Computed values

With r2SCAN+U, we obtain for RuInCu2O6 (space group C2/c) an energy above hull of 115 meV/atom and a density of 6.14 g/cm³.
Calculations on the Ca-ended CaZrO3(010) (orthorhombic perovskite structure)–Ru(0001) interface with r2SCAN+rVV10 (remark: this method failed a lab check: a work of adhesion's change between two substrates) yield a work of separation of 1.20 J/m², a work of adhesion (at most twice the metal's surface energy) of 1.20 J/m² and a contact angle of 129 degrees.
Calculations on the Al(111)/Si(111) interface with r2SCAN+rVV10 (remark: this method failed a lab check: work of separation) yield a work of separation of 2.12 J/m².
Calculations on the (O_S–O_S) defect complex in 2H-molybdenum disulfide (space group P6_3/mmc) with HSE06 yield a binding energy (positive if they attract) (Fermi level at the valence band's top) of 0.23 eV, a binding energy (positive if they attract) (Fermi level at mid-gap) of 0.23 eV, a binding energy (positive if they attract) (Fermi level at the conduction band's bottom) of 0.23 eV and a binding energy (positive if they attract) (between neutral defects) of 0.23 eV.
Calculations on AgZn2Ga (space group R3m) (+3.38% shear strain between [1-100] and [11-20]) with HSE06 yield a calculated band gap of 0.0 eV.
With vdW-DF-C09, we obtain for AlBiO3 (space group R3c) (cell parameters taken from BiFeO3) a hole mass (harmonic mean over directions) of 2.304 m_e.
With r2SCAN, we obtain for SnTl2F4 (space group P2_1/m) an electron mass (along b) of 0.40 m_e, an electron mass (at 9° from the normal to the bc plane) of 1.7 m_e and an electron mass (at 9° from c) of 3.6 m_e.
Calculations on In3HgLiSb4 (space group P-43m) with r2SCAN+rVV10 yield a magnetic moment of 0.0 μB per atom.